Th2Zn17-type Th2Co17, transition: Curie by r2SCAN meta-GGA → magnetic disordering energy 249 meV per spin, proportion of spin magnitude preserved under magnetic disorder 86 %, pressure difference Δp (magnetically disordered minus ordered) 1.2 GPa
Cr2S3 (R-3c), transition: Curie by r2SCAN meta-GGA → magnetic disordering energy 41 meV per spin, proportion of spin magnitude preserved under magnetic disorder 96 %, pressure difference Δp (magnetically disordered minus ordered) -0.5 GPa